Simulation summary

formula	symmetry	system	method	result	expt.
MgS2SeZn2	I-4m2	-	DFT-PBEsol	lowest ω_opt(Γ) (< 0 if imaginary) 74.65 cm⁻¹; average electronic part of the relative permittivity 5.705; orientation-averaged phonon thermal conductivity at room temperature 12.20 W m⁻¹ K⁻¹; lattice thermal conductivity κ_⊥ (normal to c) at room temperature 13.65 W m⁻¹ K⁻¹; lattice thermal conductivity (κ_xx + κ_yy + κ_zz)/3 at room temperature with one isotope per element 12.59 W m⁻¹ K⁻¹; polarization-averaged long-wavelength refractive index 2.389	-
macedonite (O3PbTi)	-	-	DFT-PBEsol	lowest ω_opt(Γ) (< 0 if imaginary) 92.52 cm⁻¹	-
thallium cadmium chloride Tl2CdCl4	I4/mmm	-	PET-OMat-S (machine-learned potential)	lowest ω_opt(Γ) (< 0 if imaginary) -29.62 cm⁻¹	-
CSi	P3m1	+2% uniaxial strain along [1-100]	DFT-PBEsol	lowest ω_opt(Γ) (< 0 if imaginary) 172.4 cm⁻¹; orientation-averaged phonon thermal conductivity at room temperature 268.5 W m⁻¹ K⁻¹; lattice thermal conductivity κ_⊥ (normal to c) at room temperature 306.7 W m⁻¹ K⁻¹; phonon thermal conductivity along the c-axis at room temperature 191.9 W m⁻¹ K⁻¹; lattice thermal conductivity (κ_xx + κ_yy + κ_zz)/3 at room temperature with one isotope per element 298.9 W m⁻¹ K⁻¹	unstrained CSi (6H, P63mc): thermal conductivity = 5 W/(cm K) (300 K), thermal conductivity = 490 W/(m K) (single crystal, in the basal plane, 300 K, high purity), thermal conductivity = 273 W/(m K) (single crystal, along c, 300 K, semi-insulating)
Nowotny–Juza LiPZn	-	-2.25% uniaxial strain along [111]	DFT-PBEsol	lowest ω_opt(Γ) (< 0 if imaginary) 236.3 cm⁻¹; orientation-averaged phonon thermal conductivity at room temperature 10.29 W m⁻¹ K⁻¹; lattice thermal conductivity κ_⊥ (normal to c) at room temperature 9.904 W m⁻¹ K⁻¹; phonon thermal conductivity along the c-axis at room temperature 11.05 W m⁻¹ K⁻¹; lattice thermal conductivity (κ_xx + κ_yy + κ_zz)/3 at room temperature with one isotope per element 10.52 W m⁻¹ K⁻¹	-
CHfNNb	P3m1	-	SevenNet-l3i5 (machine-learned potential)	lowest ω_opt(Γ) (< 0 if imaginary) 152.6 cm⁻¹	-
Zr3WN4	Pm-3m	-	PET-OMat-S (machine-learned potential)	lowest ω_opt(Γ) (< 0 if imaginary) -147.7 cm⁻¹	-
NiWMoAl intermetallic	F-43m	-	EAM (force field)	lowest ω_opt(Γ) (< 0 if imaginary) 157.8 cm⁻¹	-
AlB2-type B2Sc	P6/mmm	at 1.5 GPa	DFT-PBE	lowest ω_opt(Γ) (< 0 if imaginary) 419.9 cm⁻¹	-
TiRhAl2	P4/mmm	on the lattice of TiAgAl2	DFT-r2SCAN	lowest ω_opt(Γ) (< 0 if imaginary) 92.80 cm⁻¹	-
RhPtCu2 intermetallic	P4/mmm	-	DFT-PBEsol	lowest ω_opt(Γ) (< 0 if imaginary) 126.7 cm⁻¹	-
strontium cadmium germanide SrCdGe	P-6m2	-	DFT-PBE	lowest ω_opt(Γ) (< 0 if imaginary) 40.52 cm⁻¹	-